Computed values

Task: estimate the HSE06 with spin–orbit coupling result for free holes in sillimanite (Al2SiO5) in Pnma.
Answer: Seebeck coefficient at 900 K (doping 1e+18 per cm³) 844 μV/K, Seebeck coefficient at 900 K (doping 1e+19 per cm³) 646 μV/K, Seebeck coefficient at 900 K (doping 1e+20 per cm³) 448 μV/K and Seebeck coefficient at 900 K (doping 1e+21 per cm³) 251 μV/K